Simulation summary

| Compound | Space group | Method | Result |
|---|---|---|---|
| Hg3Bi2S2Cl8 | C2/m | PBE+D3 | unit cell volume 823.5 Å³; number of formula units Z 2 |
| filled skutterudite PrFe4P12 | - | optB86b-vdW | unit cell volume (34 atoms) 475.0 Å³ |
| Cu2MnSnSSe3 | #8 | MACE-MPA-0 (machine-learned potential) | unit cell volume (Z = 2) 372.5 Å³ |
| Cs2ZnS2 | #72 | PBE | unit cell volume 662.7 Å³; number of atoms in the cell 20 |
| Si2CO6 | #5 | optB88-vdW | unit cell volume (18 atoms) 182.7 Å³ |
| barium tetragermanate | #150 | r2SCAN | unit cell volume 558.8 Å³; number of formula units Z 3; volume per atom 13.30 Å³ |
| Fr3RbAg4 | #47 | PBEsol | unit cell volume 319.8 Å³; number of atoms in the cell 8 |
| Li3Mo4O5N3 | #36 | r²SCANh | unit cell volume (Z = 4) 584.4 Å³ |
| cubic scandium nitride | - | PBEsol | unit cell volume (8 atoms) 89.06 Å³ |
| CaTa2O6 | R3 | r2SCAN | unit cell volume (hexagonal axes) 354.0 Å³; number of atoms in the cell 27; volume per atom 13.11 Å³ |
| K2TaNbO6 | #160 | PBE | unit cell volume (hexagonal axes) 395.3 Å³; number of formula units Z 3 |
| Ba2SeS3 | #1 | PBEsol | unit cell volume 175.3 Å³; number of formula units Z 1; volume per atom 29.21 Å³ |